| formula | space group | functional | result |
|---|---|---|---|
| Ta2SiTe4 | P21/c | r2SCAN+rVV10 shifted to the HSE06 gap | n(0) 4.08; electronic contribution to the dielectric constant 16.6; n(589 nm) 4.26; static electronic birefringence 1.037; Δn at 589 nm 0.882; direct absorption onset at α = 1 μm⁻¹ 0.64 eV |
| orthorhombic LiSbOS | Pca2₁ | r2SCAN+rVV10 shifted to the HSE06 gap | n(0) 2.59; electronic contribution to the dielectric constant 6.71; n(589 nm) 2.95; static electronic birefringence 0.923; Δn at 589 nm 1.404; direct absorption onset at α = 1 μm⁻¹ 2.54 eV |
| Cs2CdVBr6 | Fm-3m | r2SCAN+U+rVV10 shifted to the HSE06 gap | n(0) 1.89; electronic contribution to the dielectric constant 3.58; n(589 nm) 1.94; direct absorption onset at α = 1 μm⁻¹ 3.92 eV; theoretical absorption edge offset above Eg 1.53 eV; direct absorption onset at α = 10 μm⁻¹ 4.38 eV |
| C6H20Cl2N4O4S | C2/c | r2SCAN+rVV10 shifted to the HSE06 gap | n(0) 1.59; electronic contribution to the dielectric constant 2.52; n(589 nm) 1.60; static electronic birefringence 0.040; Δn at 589 nm 0.043; Abbe's number 72 |